| compound | space group | method | result |
|---|---|---|---|
| K2Co(C2O4)2·6H2O | P21/c, no. 14 | HSE06 hybrid DFT | largest magnitude of the magnetisation integrated over one Co-centred atomic sphere 2.64 Bohr magnetons |
| CsSrMoF6 | Imma, no. 74 | HSE06 hybrid DFT | largest magnitude of the magnetisation integrated over one Mo-centred atomic sphere 1.71 Bohr magnetons |
| K2LiUBr6 | Fm-3m | HSE06 hybrid DFT | largest magnitude of the magnetisation integrated over one U-centred atomic sphere 2.77 Bohr magnetons |
| PaSe4Br6 | P-1, no. 2 | HSE06 hybrid DFT | largest magnitude of the magnetisation integrated over one Se-centred atomic sphere 0.14 Bohr magnetons |
| LiLuCu2F8 | I422, no. 97 | HSE06 hybrid DFT | largest magnitude of the magnetisation integrated over one Cu-centred atomic sphere 0.82 Bohr magnetons |
| Cu3Ti2Ta2O12 | C2/m, no. 12 | HSE06 hybrid DFT | largest magnitude of the magnetisation integrated over one Cu-centred atomic sphere 0.74 Bohr magnetons |
| Nb4MoSe10 | R3m, no. 160 | HSE06 hybrid DFT | largest magnitude of the magnetisation integrated over one Nb-centred atomic sphere 0.60 Bohr magnetons |
| PbCd2CoF8 | P2/m, no. 10 | HSE06 hybrid DFT | largest magnitude of the magnetisation integrated over one Co-centred atomic sphere 2.72 Bohr magnetons |
| K3Mn2I2Cl5 | I4/mmm, no. 139 | HSE06 hybrid DFT | largest magnitude of the magnetisation integrated over one Mn-centred atomic sphere 4.46 Bohr magnetons |
| Na2ZrOsO6 | Fm-3m | HSE06 hybrid DFT | largest magnitude of the magnetisation integrated over one Os-centred atomic sphere 0.85 Bohr magnetons |
| TlBaUBr6 | P-31c, no. 163 | HSE06 hybrid DFT | largest magnitude of the magnetisation integrated over one U-centred atomic sphere 2.79 Bohr magnetons |
| SrLaMn2O6 | I-42m | HSE06 hybrid DFT | largest magnitude of the magnetisation integrated over one Mn-centred atomic sphere 3.12 Bohr magnetons |
| Rb2FeNpO6 | Fm-3m, no. 225 | HSE06 hybrid DFT | largest magnitude of the magnetisation integrated over one Fe-centred atomic sphere 4.07 Bohr magnetons |
| BaSr2NbO5 | Immm, no. 71 | HSE06 hybrid DFT | largest magnitude of the magnetisation integrated over one Nb-centred atomic sphere 0.41 Bohr magnetons |
| Rb3TlOs2O8 | P-3m1, no. 164 | HSE06 hybrid DFT | largest magnitude of the magnetisation integrated over one Os-centred atomic sphere 0.69 Bohr magnetons; largest magnitude of the magnetisation integrated over one O-centred atomic sphere 0.17 Bohr magnetons |
| Sr3CrSbO7 | I4mm, no. 107 | HSE06 hybrid DFT | largest magnitude of the magnetisation integrated over one Cr-centred atomic sphere 2.39 Bohr magnetons |